Calculated properties

| compound | symmetry | system | functional | remark | result |
|---|---|---|---|---|---|
| Fe7Ni | Im-3m | - | DFT (PBEsol) | - | minority-spin electron-phonon coupling constant λ 0.37; minority-spin transport electron-phonon coupling constant 0.41 |
| Al₃Cu₇ | C2/m, monoclinic | - | DFT (r2SCAN) | metallic, and in good metals electrons carry most of the heat | bulk/shear modulus ratio 3.13; speed of sound (longitudinal) 5.44 km/s; transverse speed of sound 2.58 km/s; average sound speed v_avg 2.90 km/s; TD 374 K; theoretical minimum κL 1.1 W/(m K) |
| C₂H₅N₄O₃PZn | C2/c, monoclinic | - | r2SCAN+rVV10 | - | EFG tensor eigenvalue Vzz for Zn 1.76 ×10²¹ V/m²; quadrupole asymmetry parameter for zinc 0.71; size of the Zn NMR quadrupolar coupling CQ 5.20 MHz; highest pure quadrupole resonance frequency of zinc 1.44 MHz; EFG tensor eigenvalue Vzz for P -1.62 ×10²¹ V/m²; quadrupole asymmetry parameter for phosphorus 0.89 |
| TcAg₆F₁₂ | R3̄, rhombohedral | - | DFT (r2SCAN) | - | EFG tensor eigenvalue Vzz for Ag 2.61 ×10²¹ V/m²; quadrupole asymmetry parameter for silver 0.04; EFG tensor eigenvalue Vzz for Tc 1.48 ×10²¹ V/m²; quadrupole asymmetry parameter for technetium 0.00; size of the Tc NMR quadrupolar coupling CQ 4.61 MHz; highest pure quadrupole resonance frequency of technetium 0.768 MHz |
| PdPt₄FeSb | P4/mmm, tetragonal | - | DFT (PBEsol) | - | total magnetic moment per atom 0.00 μB/atom |
| GaIn₈Ca₂ | P4/mmm, tetragonal | - | DFT (r2SCAN) | - | avg. Bader vol. (Ca) 14.8 Å^3; avg. Bader vol. (In) 29.3 Å^3; avg. Bader vol. (Ga) 20.6 Å^3 |
| Cd₂Au₄Sr | I4/mmm, tetragonal | - | PBEsol+SOC | - | electron–phonon mass-enhancement parameter λ 0.25; share of the total EPC constant due to the three lowest-frequency phonon branches 23 %; SC transition temperature (Tc) 0.00 K; anisotropic Tc 0.00 K; γ (with electron-phonon mass enhancement) 5.2 mJ/(K² mol of formula units); total density of states at EF (spin up + spin down) 0.25 per eV per atom |
| Mg3BiSb | P3m1 | at 300 K | r2SCAN+rVV10 | - | κ_lat (a axis) 1.3 W/(m K); lattice thermal conductivity κl in the b direction 1.3 W/(m K); lattice part of the thermal conductivity along c 1.3 W/(m K) |
| NbTiGeC | P3̄m1, trigonal | - | PET-OMat-S (machine-learned potential) | - | Voigt–Reuss–Hill shear modulus 98.94 GPa; isotropic Young's modulus in the Voigt–Reuss–Hill (VRH) scheme 248.2 GPa; C11 273.4 GPa; C12 96.12 GPa; C13 127.8 GPa; C33 267.6 GPa |
| Pt6InAl | P4/mmm | - | PET-OMat-S (machine-learned potential) | - | lowest q = 0 optical phonon frequency ν_opt (minus sign if imaginary) 64.01 cm-1 |
| zinc-blende ZnS | F4̄3m, cubic | interstitial As (Asᵢ) diffusion, charge state +1 | DFT (r2SCAN) | - | ΔEm for 3D migration 0.75 eV |
| C₇H₄BrF₂NO | P2₁2₁2₁, orthorhombic | - | r2SCAN+rVV10 | - | energy above hull (E_hull) 292 meV/atom; cohesive energy 5.02 eV atom⁻¹; volumetric mass density 2.15 g/cm^3 |